Simulation summary

At the r²SCAN+U level, TlPuSn₂I₈ in P2/m, monoclinic shows a nearest neighbours (Sn–I) of 3.09 Å, a nearest neighbours (Pu–I) of 3.11 Å and a nearest neighbours (Tl–I) of 3.41 Å.
At the r²SCAN+U+rVV10 level, Cs₂KMoBr₆ in Fm3̄m, cubic shows a nearest neighbours (Mo–Br) of 2.61 Å, a nearest neighbours (K–Br) of 3.05 Å and a nearest neighbours (Cs–Br) of 4.00 Å.
According to r²SCAN+U, CaCuF4 in Pnc2 has a nearest neighbours (Cu–F) of 1.85 Å and a nearest neighbours (Ca–F) of 2.19 Å.
At the DFT (r2SCAN) level, Sr2Pd6SnB in R-3m shows a nearest neighbours (Pd–B) of 2.09 Å, a nearest neighbours (Pd–Sn) of 2.68 Å and a nearest neighbours (Sr–Pd) of 3.12 Å.
At the r²SCAN+rVV10 level, KLiTiSe₃ in C2/c, monoclinic shows a nearest neighbours (Ti–Se) of 2.33 Å, a nearest neighbours (Li–Se) of 2.53 Å and a nearest neighbours (K–Se) of 3.38 Å.
At the r²SCAN+rVV10 level, BaSrGaGeN in P2₁/m, monoclinic shows a nearest neighbours (Ga–N) of 1.88 Å, a nearest neighbours (Ga–Ge) of 2.47 Å, a nearest neighbours (Ba–N) of 2.64 Å and a nearest neighbours (Sr–N) of 2.72 Å.
According to DFT (r2SCAN), RbK₂LaF₆ in R3, rhombohedral has a nearest neighbours (La–F) of 2.33 Å, a nearest neighbours (K–F) of 2.59 Å and a nearest neighbours (Rb–F) of 2.75 Å.
According to DFT (r2SCAN), Dy₄CrGa₁₂ in Im3̄m, cubic has a nearest neighbours (Cr–Ga) of 2.57 Å, a nearest neighbours (Ga–Ga) of 2.75 Å and a nearest neighbours (Dy–Ga) of 3.04 Å.
According to r²SCAN+rVV10, Tl₅I₅Br in C2/m, monoclinic has a nearest neighbours (Tl–I) of 3.27 Å and a nearest neighbours (Tl–Br) of 3.28 Å.
According to DFT (r2SCAN), Y₃Au₂In₄ in C2/m, monoclinic has a nearest neighbours (Au–In) of 2.73 Å, a nearest neighbours (Y–Au) of 3.10 Å and a nearest neighbours (Y–In) of 3.14 Å.
At the r²SCAN+rVV10 level, rhombohedral indium monoselenide shows a nearest neighbours (In–Se) of 2.64 Å.
At the r²SCAN+rVV10 level, BiIn2Se4 in I4/m shows a nearest neighbours (In–Se) of 2.62 Å and a nearest neighbours (Bi–Se) of 2.96 Å.
At the DFT (r2SCAN) level, Na4AuSn in Fmmm shows a nearest neighbours (Au–Au) of 2.72 Å, a nearest neighbours (Na–Au) of 2.97 Å, a nearest neighbours (Sn–Sn) of 3.00 Å and a nearest neighbours (Na–Na) of 3.13 Å.
At the DFT (r2SCAN) level, PdCu₅Au₆ in Immm, orthorhombic shows a nearest neighbours (Cu–Au) of 2.65 Å and a nearest neighbours (Pd–Au) of 2.78 Å.
According to DFT (r2SCAN), Mg₅Zn₃In₃ in P1, triclinic has a nearest neighbours (Mg–Zn) of 2.73 Å and a nearest neighbours (Zn–In) of 2.80 Å.
According to r²SCAN+U, Sr₂CoTeO₆ in P1̄, triclinic has a nearest neighbours (Te–O) of 1.93 Å, a nearest neighbours (Co–O) of 2.09 Å and a nearest neighbours (Sr–O) of 2.53 Å.